PET-OMat-S (machine-learned potential) predicts that MgZnTe2 in R3m has a unit-cell volume (hexagonal axes, 12 atoms) of 384.5 Å³.

MACE-MPA-0 (machine-learned potential) predicts that V3Hf4Ga in Pmmm, #47 has a volume of the unit cell of 144.0 Å³, a number of formula units Z of 1 and a volume per atom of 18.00 Å³.

DFT-PBE predicts that AlB2-type niobium diboride in P6/mmm, #191 has a cell volume of 28.00 Å³ and a number of atoms in the cell of 3.

DFT-r2SCAN predicts that Mo3B4 in Immm has a unit-cell volume of 134.5 Å³ and a number of atoms in the cell of 14.

DFT-PBE predicts that Sc4O3Se2S in C2, #5 has a unit cell volume (Z = 2) of 339.4 Å³ and a volume per atom of 16.97 Å³.

MACE-MPA-0 (machine-learned potential) gives In3AsSb2 in I-4m2, #119 a unit cell volume (Z = 2) of 407.0 Å³.

DFT-r2SCAN gives MgIn12Sn6 in R-3, #148 a unit cell volume (hexagonal axes, 57 atoms) of 1558 Å³ and a volume per atom of 27.34 Å³.

DFT-PBEsol predicts that Au2Ag3Zn3 in P4mm, #99 has a cell volume of 125.4 Å³ and a number of formula units Z of 1.

r2SCAN+SOC gives Cd3In in Pm-3m a conventional cell volume (4 atoms) of 90.51 Å³ and a volume per atom of 22.63 Å³.

PBE+D3 gives cubic zinc sulfide a unit-cell volume of 154.9 Å³ and a number of atoms in the cell of 8.

r2SCAN+rVV10 predicts that realgar (tetraarsenic tetrasulfide) has a volume of the unit cell of 800.6 Å³ and a number of formula units Z of 4.

r2SCAN+D3(BJ) predicts that gallium(II) sulfide in R-3m, #166 has a unit cell volume (hexagonal axes) of 258.1 Å³ and a number of formula units Z of 6.

DFT-PBEsol predicts that CsVI6 in F-43m, #216 has a unit cell volume of 1306 Å³, a number of atoms in the cell of 32 and a volume per atom of 40.82 Å³.

DFT-r2SCAN gives PdPtAu2 in P-6m2 a unit cell volume (Z = 1) of 65.19 Å³ and a volume per atom of 16.30 Å³.

DFT-PBEsol predicts that copper gallium oxide in Cmcm, #63 has a cell volume V of 175.1 Å³ and a number of formula units Z of 4.

rVV10 gives NaCl-type cupric oxide a volume of the unit cell (8 atoms) of 77.81 Å³ and a volume per atom of 9.726 Å³.

AM05 predicts that LaInSe2 in P21, #4 has a unit cell volume (Z = 2) of 211.9 Å³ and a volume per atom of 26.49 Å³.

PBEsol+U predicts that MgCr2Se4 in Fd-3m, #227 has a volume of the conventional unit cell (Z = 8) of 1234 Å³.

EAM (force field) gives WCu5 in R32, #155 a unit cell volume (hexagonal axes, Z = 3) of 226.3 Å³.

DFT-r2SCAN predicts that BaSrAl4O8 in P-31m has a cell volume V of 190.1 Å³ and a number of formula units Z of 1.

DFT-PBEsol gives MgZnSn2O6 in R3, #146 a unit cell volume (hexagonal axes) of 342.1 Å³, a number of atoms in the cell of 30 and a volume per atom of 11.40 Å³.

DFT-PBE gives GeSi8C in Imm2, #44 a volume of the conventional unit cell of 368.1 Å³ and a number of formula units Z of 2.

HSEsol gives Ba3PtZrSe2S4 in Cc, #9 a volume of the unit cell (Z = 4) of 1162 Å³ and a volume per atom of 26.42 Å³.

DFT-HSE06 gives Ta2Hf3VC3 in P3m1, #156 a conventional cell volume of 130.2 Å³ and a number of formula units Z of 1.

DFT-PBEsol gives In2B2Al3As7 in R3m, #160 a volume of the conventional unit cell (hexagonal axes) of 911.5 Å³ and a number of formula units Z of 3.

DFT-r2SCAN gives HfZrRu2 in Fm-3m, #225 a unit-cell volume of 273.3 Å³ and a number of atoms in the cell of 16.

DFT-r2SCAN predicts that GeSiO4 in Imm2, #44 has a unit-cell volume of 450.1 Å³ and a number of formula units Z of 4.

DFT-r2SCAN gives CsPuO2(CO3) in P63/mmc, #194 a cell volume V (16 atoms) of 271.8 Å³.

r2SCAN+rVV10 predicts that Na5Mg2Mn5O14 in Cmcm has a conventional cell volume (104 atoms) of 1125 Å³.

r2SCAN+rVV10 gives Cu3AlS4 in P-43m a unit cell volume (Z = 1) of 141.5 Å³.

r2SCAN+rVV10 gives CeCI in C2/m, #12 a unit cell volume of 319.6 Å³, a number of formula units Z of 4 and a volume per atom of 26.63 Å³.

DFT-r2SCAN gives K2HfTeO6 in Fm-3m, #225 a conventional cell volume (Z = 4) of 511.2 Å³.